{"compound": "La-Ni-Pt compound LaNi3Pt2", "space_group": "P6/mmm, no. 191", "method": "r²SCAN", "interband ε2 (0.5 eV)": 74, "interband ε2 (0.75 eV)": 50, "interband ε2 (1 eV)": 38, "interband ε2 (1.25 eV)": 32, "interband ε2 (1.5 eV)": 29, "interband ε2 (2 eV)": 23}
{"compound": "Sr3W2N6", "space_group": "I4/mmm", "method": "r²SCAN", "interband ε2 (3 eV)": 7.0, "interband ε2 (5 eV)": 5.4}
{"compound": "Y-Cr-In compound YCrIn5", "space_group": "P4/mmm, no. 123", "method": "r²SCAN", "interband ε2 (0.5 eV)": 45, "interband ε2 (0.75 eV)": 43, "interband ε2 (1 eV)": 31, "interband ε2 (1.25 eV)": 29, "interband ε2 (1.5 eV)": 28, "interband ε2 (2 eV)": 25}
{"compound": "Zr-Ni-Au-Zn compound Zr3Ni2AuZn3", "space_group": "P-62m, no. 189", "method": "r²SCAN", "interband ε2 (0.5 eV)": 86, "interband ε2 (0.75 eV)": 31, "interband ε2 (1 eV)": 23, "interband ε2 (1.25 eV)": 19, "interband ε2 (1.5 eV)": 23, "interband ε2 (2 eV)": 33}
{"compound": "YPt2In2", "space_group": "P-3m1", "method": "r²SCAN", "interband ε2 (3 eV)": 14, "interband ε2 (5 eV)": 8.1}
{"compound": "Ba-Pd-Sn compound BaPdSn", "space_group": "P21/c, no. 14", "method": "r²SCAN", "interband ε2 (3 eV)": 8.2, "interband ε2 (5 eV)": 5.4}
{"compound": "Ti-Cu-Ga compound TiCu5Ga2", "space_group": "P4/mmm, no. 123", "method": "r²SCAN", "interband ε2 (3 eV)": 24, "interband ε2 (5 eV)": 7.5}
{"compound": "Pt3Ge (platinum germanide)", "space_group": "Imma, no. 74", "method": "r²SCAN", "interband ε2 (0.5 eV)": 43, "interband ε2 (0.75 eV)": 35, "interband ε2 (1 eV)": 31, "interband ε2 (1.25 eV)": 31, "interband ε2 (1.5 eV)": 32, "interband ε2 (2 eV)": 36}
{"compound": "Y3ScMg12", "space_group": "P4/mmm", "method": "r²SCAN", "interband ε2 (3 eV)": 11, "interband ε2 (5 eV)": 4.6}
{"compound": "Mg-Ag-Ga compound Mg3Ag2Ga4", "space_group": "C2/m, no. 12", "method": "r²SCAN", "interband ε2 (3 eV)": 15, "interband ε2 (5 eV)": 2.9}
{"compound": "Hf-Cu-Ga compound Hf2Cu2Ga", "space_group": "P4/mbm, no. 127", "method": "r²SCAN", "interband ε2 (0.5 eV)": 69, "interband ε2 (0.75 eV)": 40, "interband ε2 (1 eV)": 33, "interband ε2 (1.25 eV)": 27, "interband ε2 (1.5 eV)": 27, "interband ε2 (2 eV)": 22}
{"compound": "HfFe4Rh", "space_group": "F-43m", "method": "r²SCAN", "interband ε2 (0.5 eV)": 41, "interband ε2 (0.75 eV)": 43, "interband ε2 (1 eV)": 68, "interband ε2 (1.25 eV)": 40, "interband ε2 (1.5 eV)": 40, "interband ε2 (2 eV)": 28}